At the hybrid DFT (HSE06) level, zirconium disilicide (ZrSi$_{2}$) (P2$_{1}$/m) shows a cell volume of 99.26 Å³ and a number of atoms in the cell of 6.
At the rev-vdW-DF2 level, copper monobromide (CuBr) (Fm$\bar{3}$m) shows a unit cell volume (8 atoms) of 153.9 Å³.
At the HSEsol level, Pd2Si (P-62m) shows a conventional cell volume of 122.8 Å³ and a number of formula units Z of 3.
According to r2SCAN+rVV10, CsCeThTe$_{6}$ (Amm2) has a conventional cell volume (18 atoms) of 683.8 Å³ and a volume per atom of 37.99 Å³.
At the DFT (r2SCAN) level, TmCoC$_{2}$ (Amm2) shows a conventional cell volume (Z = 2) of 91.36 Å³.
At the DFT (r2SCAN) level, Tm$_{6}$AuBi$_{2}$ (P$\bar{6}$2m) shows a unit-cell volume of 244.9 Å³, a number of formula units Z of 1 and a volume per atom of 27.21 Å³.
At the DFT (r2SCAN) level, Hf$_{3}$IrSi$_{3}$ (C2/m) shows a conventional cell volume (28 atoms) of 465.1 Å³ and a volume per atom of 16.61 Å³.
At the r2SCAN+rVV10 level, CaYBi (I4/mmm) shows a unit-cell volume (12 atoms) of 380.4 Å³.
According to DFT (r2SCAN), Fe$_{3}$PdAl$_{4}$ (I4/mmm) has a unit-cell volume (Z = 2) of 207.4 Å³.
At the PW91 level, BaSrHfZrO$_{6}$ (Pmmm) shows a conventional cell volume of 146.5 Å³ and a number of formula units Z of 1.
According to PET-OMat-S (machine-learned potential), CoPtB (Fmmm) (remark: doubtful: it relaxed to a cell whose proportions differ from the given one's by over 8%) has a volume of the unit cell of 260.9 Å³ and a number of atoms in the cell of 24.
At the DFT (PBE) level, RuCo3Ge2Si2 (Cm) shows a conventional cell volume of 213.1 Å³ and a number of atoms in the cell of 16.
According to WC, ordered InAs$_{0.5}$P$_{0.5}$ (P$\bar{4}$m2) has a volume of the unit cell (4 atoms) of 109.1 Å³.
At the DFT (PBE) level, IrNiGeSi (P4mm) shows a unit cell volume of 54.68 Å³ and a number of atoms in the cell of 4.
According to r2SCAN+rVV10, NaBiO2 (C2/c) has a volume of the unit cell (16 atoms) of 241.9 Å³.
According to DFT (r2SCAN), VPt$_{2}$Al$_{4}$ (R$\bar{3}$m) (remark: not the ground state) has a volume of the unit cell (hexagonal axes, Z = 3) of 324.6 Å³.
According to r2SCAN+rVV10, Ca$_{3}$SnBi$_{4}$ (Pmn2$_{1}$) has a cell volume (Z = 2) of 484.3 Å³ and a volume per atom of 30.27 Å³.
At the DFT (PBE) level, Li$_{2}$BaSrH$_{6}$ (P4/mmm) shows a unit cell volume of 120.1 Å³ and a number of atoms in the cell of 10.
At the DFT (r2SCAN) level, MgCdHg2S4 (Cm) shows a conventional cell volume of 399.6 Å³ and a number of atoms in the cell of 16.
According to PET-OMat-S (machine-learned potential), Ag$_{5}$PdSn$_{2}$ (Pmm2) has a conventional cell volume of 150.8 Å³, a number of atoms in the cell of 8 and a volume per atom of 18.85 Å³.
At the PET-MAD-S 1.6 (machine-learned potential) level, CaZnO2 (P3m1) shows a cell volume (4 atoms) of 58.08 Å³.
At the SCAN+rVV10 level, silicon monotelluride (SiTe) (Cmc2$_{1}$) shows a unit cell volume (8 atoms) of 228.6 Å³.
According to DFT (r2SCAN), NaI3O8 (P-4) has a unit cell volume (Z = 2) of 383.0 Å³ and a volume per atom of 15.96 Å³.
According to MACE-MPA-0 (machine-learned potential), Ta2Pd2GeSi (Pmc21) has a unit cell volume of 183.6 Å³ and a number of atoms in the cell of 12.